Calculated properties

* orthorhombic BeGeAsP (I2_12_12_1): r2SCAN phonon free energy at 50 K 56 meV per atom, phonon free energy at 100 K 54 meV per atom, phonon free energy at 200 K 43 meV per atom, phonon free energy at 298 K 23 meV per atom, phonon free energy at 600 K -74 meV per atom, phonon free energy at 1000 K -259 meV per atom